Simulation summary

crystal, space group, theory, result
Ir1 N1 Sn1 Sr2, "P4/mmm, no. 123", r2SCAN, interband part of Im ε(ω) at a photon energy of 3 eV 5.8; interband part of Im ε(ω) at a photon energy of 5 eV 4.5
Pd1 Sb1 Si1, "P2_1/c, no. 14", r2SCAN, interband part of Im ε(ω) at a photon energy of 3 eV 26; interband part of Im ε(ω) at a photon energy of 5 eV 8.1
Au5 Ba1, "R32, no. 155", r2SCAN, interband part of Im ε(ω) at a photon energy of 3 eV 7.5; interband part of Im ε(ω) at a photon energy of 5 eV 6.2
Cu1 Pd6 W1, "P4/mmm, no. 123", r2SCAN, interband part of Im ε(ω) at a photon energy of 3 eV 19; interband part of Im ε(ω) at a photon energy of 5 eV 6.4
Ba1 Bi1 Cu2 Sb1, "P4/nmm, no. 129", r²SCAN+rVV10, interband part of Im ε(ω) at a photon energy of 0.5 eV 40; interband part of Im ε(ω) at a photon energy of 0.75 eV 22; interband part of Im ε(ω) at a photon energy of 1 eV 12; interband part of Im ε(ω) at a photon energy of 1.25 eV 6.8; interband part of Im ε(ω) at a photon energy of 1.5 eV 5.0; interband part of Im ε(ω) at a photon energy of 2 eV 10
Au2 Mg6 Pt1, "Immm, no. 71", r2SCAN, interband part of Im ε(ω) at a photon energy of 3 eV 3.4; interband part of Im ε(ω) at a photon energy of 5 eV 2.8
MoFeIr2, I4/mmm, r2SCAN, interband part of Im ε(ω) at a photon energy of 3 eV 33; interband part of Im ε(ω) at a photon energy of 5 eV 9.9
In1 Sb3, "Cmcm, no. 63", r²SCAN+rVV10, interband part of Im ε(ω) at a photon energy of 0.5 eV 55; interband part of Im ε(ω) at a photon energy of 0.75 eV 36; interband part of Im ε(ω) at a photon energy of 1 eV 35; interband part of Im ε(ω) at a photon energy of 1.25 eV 38; interband part of Im ε(ω) at a photon energy of 1.5 eV 45; interband part of Im ε(ω) at a photon energy of 2 eV 33
Hf5 N6 Zr1, "C2/m, no. 12", r2SCAN, interband part of Im ε(ω) at a photon energy of 3 eV 0.84; interband part of Im ε(ω) at a photon energy of 5 eV 2.1
As2 Hf1 Mg1, "R-3m, no. 166", r2SCAN, interband part of Im ε(ω) at a photon energy of 3 eV 6.0; interband part of Im ε(ω) at a photon energy of 5 eV 14
Sc3Rh2Al9, Immm, r2SCAN, interband part of Im ε(ω) at a photon energy of 3 eV 15; interband part of Im ε(ω) at a photon energy of 5 eV 11
Mo4 Nb5 Zn1, "P4/mmm, no. 123", r2SCAN, interband part of Im ε(ω) at a photon energy of 3 eV 21; interband part of Im ε(ω) at a photon energy of 5 eV 18
Ag1 Pd2 Pt4, "C2/m, no. 12", r2SCAN, interband part of Im ε(ω) at a photon energy of 0.5 eV 225; interband part of Im ε(ω) at a photon energy of 0.75 eV 109; interband part of Im ε(ω) at a photon energy of 1 eV 62; interband part of Im ε(ω) at a photon energy of 1.25 eV 45; interband part of Im ε(ω) at a photon energy of 1.5 eV 34; interband part of Im ε(ω) at a photon energy of 2 eV 20
SrCo2Ga2B, P4/mmm, r2SCAN, interband part of Im ε(ω) at a photon energy of 3 eV 13; interband part of Im ε(ω) at a photon energy of 5 eV 7.5
Ti1 V1 W1, "Imma, no. 74", r2SCAN, interband part of Im ε(ω) at a photon energy of 3 eV 22; interband part of Im ε(ω) at a photon energy of 5 eV 12
Al2 Hf1 Pd9, "P4/mmm, no. 123", r2SCAN, interband part of Im ε(ω) at a photon energy of 3 eV 13; interband part of Im ε(ω) at a photon energy of 5 eV 7.0